DFT results

[AM05] Zr5Tl (No. 38) (remark: doubtful: it includes the strain energy of another functional's geometry): E − E(Cmmm) = 61.27 meV atom⁻¹
[r²SCAN+rVV10] TiSb3S8 (No. 166), Sb-121 Moessbauer spectrometry: Sb Mössbauer shift δ (w.r.t. InSb) = -2.61 mm/s, Sb quadrupole interaction eQV_zz = 1.04 mm/s, EFG V_zz (Sb) = -2.36 ×10²¹ V/m², antimony electric field gradient (EFG) asymmetry parameter = 0.61
[r²SCAN+rVV10] TlAgScCl6 (No. 5): max. atomic-sphere spin moment m_s = 0.36 Bohr magnetons
[r²SCAN+rVV10] C4H5N (No. 62): energy above the convex hull = 179 meV atom⁻¹, cohesive energy per atom = 4.76 eV atom⁻¹, density ρ = 1.25 g/cm3
[HSE06] Sr2MgRh4As3 (No. 21), gallium-on-arsenic substitution (Ga_As) (4-fold site), on 1 of 9 sublattice sites: energy of substitution = 0.48 eV
[r²SCAN] CaGa2P2 (R-3m): Ga 4s electron count per atom (filled states) = 1.1, DOS-weighted average of E − E_VBM over occupied Ga 4s states = -7.83 eV, Ga 4p electron count per atom (filled states) = 1.9, P 3p electron count per atom (filled states) = 4.1, DOS-weighted average of E − E_VBM over occupied P 3p states = -3.87 eV
[r²SCAN+rVV10] Sb2OSe2 (C2/m), at 300 K: median v_g (heat carriers, lowest-κ direction) = 1.1 km s⁻¹, median heat-carrier lifetime in the least thermally conductive direction = 23 ps
[r²SCAN] Pb5Te2 (No. 166): net spin moment = 0.00 Bohr magnetons per atom
[PBEsol] SrAgCl6 (No. 166): cell volume per atom = 25.9 Å³/atom
[RS-DDH] SnS2 (No. 227), under uniaxial strain of -3.6% in the [001] direction: computed minimum direct band gap = 2.178 eV [observed: unstrained SnS2 (CdI2 type, P-3m1): smallest direct gap = 2.88 eV (single crystal, forbidden direct transitions, optical absorption)]
[r²SCAN] LaScNi2Ga2 (No. 164): elastic constant C11 = 164 GPa, elastic constant C12 = 91.5 GPa, elastic constant C13 = 58.0 GPa, elastic constant C33 = 120 GPa, elastic constant C44 = 5.7 GPa, elastic constant C14 = 5.0 GPa
[r²SCAN with spin–orbit coupling] Cs2PdC2 (No. 164), holes: maximum power factor divided by relaxation time at 300 K = 46 ×10¹⁰ W/(m K² s), maximum power factor divided by relaxation time at 600 K = 86 ×10¹⁰ W/(m K² s), maximum power factor divided by relaxation time at 900 K = 120 ×10¹⁰ W/(m K² s)
[r²SCAN] CsTl2YF6 (No. 148): DOS effective mass m_d* of the conduction band = 1.3 m_e, effective conduction band density of states (300 K) = 3.9e+19 cm⁻³, energy separation to the next conduction band = 0.84 eV, effective hole mass = 5.5 m_e, m_dh* = 6.6 m_e, hole effective density of states (Nv) at 300 K = 4.3e+20 cm⁻³
[r²SCAN+rVV10] C10H10Cd2N4O10 (No. 14): E_form = -0.72 eV atom⁻¹
[r²SCAN+U+rVV10] Na4CoBr6 (No. 9): ⟨V_Bader⟩(Na) = 10.5 Å³, ⟨V_Bader⟩(Co) = 13.8 Å³, ⟨V_Bader⟩(Br) = 45.4 Å³
[r²SCAN with HSE06 band edges] Sc3Ga5O12 (Ia-3d), Ga on Sc's site: no. of unpaired e⁻ (charge +4) = 0.00, no. of unpaired e⁻ (charge +2) = 0.00, no. of unpaired e⁻ (charge +1) = 1, no. of unpaired e⁻ (charge 0) = 0.00, no. of unpaired e⁻ (charge -2) = 0.00
[r²SCAN] Ba5Ca4 (No. 139): EFG V_zz (Ca) = 0.87 ×10²¹ V/m², calcium electric field gradient (EFG) asymmetry parameter = 0.71, magnitude of e²qQ/h at the Ca site = 0.854 MHz, frequency of the uppermost Ca NQR line = 0.173 MHz
[PBEsol] SrZn2 (11-20) surface (No. 194), thickness t = 8.7 Å: surface formation energy = 0.76 J/m2
[r²SCAN] Ni4AgAl5 (No. 123) (remark: metallic, and in good metals electrons carry most of the heat): carrier thermal conductivity at 300 K according to the Wiedemann–Franz law = 100 W/(m·K), B/G = 2.16, longitudinal sound velocity v_L = 6.30 km s⁻¹, transverse elastic wave velocity v_t = 3.37 km s⁻¹, average sound velocity = 3.77 km s⁻¹, θ_D = 482 K, κ_L,min = 1.3 W/(m·K)
[PBEsol] PtAl4Si (No. 123), bismuth-on-silicon substitution (Bi_Si), on 1 of 4 sublattice sites: electronic DOS in a window of about ±0.4 eV centered on the Fermi energy = 0.312 states/eV per atom
[revM06] Y2SnTe4 (No. 8), pressure: 1.5 GPa: computed minimum direct band gap = 2.402 eV
[HSE06+D3] Li2ZrCl6 (No. 148): lowest zone-center optical phonon frequency (negative if imaginary) = 88.53 1/cm
[r²SCAN+rVV10] NaLiPaI6 (No. 163): E_form = -1.26 eV atom⁻¹
[Boltzmann equation in the hybrid HSE06] Pd2Al2O7 (No. 12), temperature: 300: average κ_L at 300 K (HSE06, BTE) = 36.97 W/(m·K), lowest principal lattice thermal conductivity κ_lat at T = 300 K with the HSE06 hybrid functional = 7.08 W/(m·K), ratio of the largest to the smallest principal lattice thermal conductivity at 300 K calculated with the HSE06 hybrid functional = 11.2, mean relative phonon linewidth at 300 K (HSE06) = 0.6 %, fractional contribution of the wave-like channel to κ_ph at T = 300 K (BTE, HSE06 force constants) = 1.19 %
[PET-OMat-S (machine-learned potential)] Ru8Al (No. 139): E_form = 0.28 eV atom⁻¹
[r²SCAN with HSE06 band edges] BiMgVO5 (No. 14), bismuth on the magnesium site (Bi_Mg), growth conditions most conducive to defect formation (remark: further charges may be stable): formation energy ΔE_f with the Fermi level at the center of the bandgap = 0.29 eV
[r²SCAN] KBi2SbO6 (R3): computed bandgap energy = 3.13 eV
[r²SCAN+U] Ca2MnZrO6 (No. 14): elastic constant C11 = 295 GPa, elastic constant C12 = 141 GPa, elastic constant C13 = 100 GPa, elastic constant C22 = 308 GPa, elastic constant C23 = 97.9 GPa, elastic constant C33 = 342 GPa
[HSE06] SrPtGeO6 (No. 163): highest Pt on-site moment magnitude within atom-centered spheres = 0.58 Bohr magnetons, highest O on-site moment magnitude within atom-centered spheres = 0.19 Bohr magnetons
[GW (G₀W₀@r²SCAN)] 2H delafossite YCuO2: computed minimum direct band gap = 3.734 eV, optical transition energy (median) = 7.826 eV
[r²SCAN] La2MgPtO6 (No. 148), at a temperature of 300 K: κ_ph ∥ a = 1.7 W/(m·K), lattice thermal conductivity along the b axis = 1.7 W/(m·K), lattice part of the thermal conductivity along c = 1.9 W/(m·K)
[r²SCAN] LaCu2GaGe (No. 129): nearest-neighbour bond length d(Cu–Ge) = 2.44 Å, nearest-neighbour bond length d(Cu–Ga) = 2.49 Å, nearest-neighbour bond length d(La–Ge) = 3.20 Å